Computed values

Formula & Symmetry & Method & Density of states at the Fermi level [per eV per atom] \\
\hline
Ca2AgGe & P4/mmm, No. 123 & r2SCAN meta-GGA & 0.37 \\
Y3GaSn2 & Pnma, No. 62 & r2SCAN meta-GGA & 0.56 \\
ScAu6In & C2/m, No. 12 & r2SCAN meta-GGA & 0.32 \\
Ru3PdGa4 & Pmmm, No. 47 & r2SCAN meta-GGA & 0.31 \\
CoAu3Sn6 & P2_1/c, No. 14 & r2SCAN meta-GGA & 0.41 \\
ScZrCoZn & F-43m & r2SCAN meta-GGA & 0.59 \\
post-perovskite calcium iridate & - & r2SCAN meta-GGA & 0.24 \\
MgAg6Al6 & P6/mmm & r2SCAN meta-GGA & 0.21 \\
Ta6VAl & Pm-3, No. 200 & r2SCAN meta-GGA & 0.93 \\
Ga6Al7 & C2/m, No. 12 & r2SCAN meta-GGA & 0.39 \\
Ru3Se8 & R-3, No. 148 & r2SCAN meta-GGA & 0.50 \\
ScAgAl2 & P4/mmm, No. 123 & r2SCAN meta-GGA & 0.42 \\
Zr3NbN3 & Cmcm & r2SCAN meta-GGA & 0.48 \\
TiTa & P4/nmm, No. 129 & r2SCAN meta-GGA & 1.25 \\
YRhSn2 & Cmcm, No. 63 & r2SCAN meta-GGA & 0.38 \\
HfPtAg & P4/nmm, No. 129 & r2SCAN meta-GGA & 0.28 \\
La3Mn4Si4 & I-43m, No. 217 & r2SCAN meta-GGA & 0.47 \\
K2EuP2S7 & C2, No. 5 & r2SCAN+rVV10 & 0.34 \\
Ni5B16 & Pmma, No. 51 & r2SCAN meta-GGA & 0.23 \\
Ag3Au2Ga3 & Cmcm & r2SCAN meta-GGA & 0.26 \\
Au2Ga2Sn & P63/mmc & r2SCAN meta-GGA & 0.31 \\
SrIrIn3Ga & Pmma & r2SCAN meta-GGA & 0.29 \\
Mg3Zn2In2 & C2/m & r2SCAN meta-GGA & 0.31 \\
PdCu2Zn6 & P-62m, No. 189 & r2SCAN meta-GGA & 0.29 \\